cerium tungsten oxide Ce6WO12 [R-3, rhombohedral], temperature: 300 / Boltzmann equation in r²SCAN (remark: without scattering by electrons or spins) / κl,avg at room temperature (r²SCAN) 3.75 W/m·K / minimum principal component of κph(300 K) from the BTE at the r²SCAN level 3.46 W/m·K / κL anisotropy (max/min) at room temperature from the r²SCAN phonon BTE 1.25
Mg6Ge2C3 [C2/m, monoclinic], temperature: 300 / Boltzmann equation in r²SCAN / κl,avg at room temperature (r²SCAN) 6.9 W/m·K / minimum principal component of κph(300 K) from the BTE at the r²SCAN level 2.91 W/m·K / κL anisotropy (max/min) at room temperature from the r²SCAN phonon BTE 3.31 / average phonon broadening relative to mode frequency at room temperature from the BTE with the r2SCAN functional 1.51 % / fractional contribution of intermode tunnelling to κph at room temperature from the phonon Boltzmann equation in r2SCAN 4.11 %
hafnium tungsten rhenium nitride HfWRe2N6 [Amm2, orthorhombic], temperature: 300 / Boltzmann equation in r²SCAN (remark: without scattering by electrons) / κl,avg at room temperature (r²SCAN) 47.7 W/m·K / minimum principal component of κph(300 K) from the BTE at the r²SCAN level 23.34 W/m·K / κL anisotropy (max/min) at room temperature from the r²SCAN phonon BTE 2.58